Simulation summary

formula, space group, case, method, directionally averaged hole effective mass (harmonic mean) [m₀]
ScLuCs₂Te₄, R3̄m, "superlattice, 1/1 stacking", HSE, 0.325
HgNa₂SiSe₃Te, Cm, -, r²SCAN, 0.852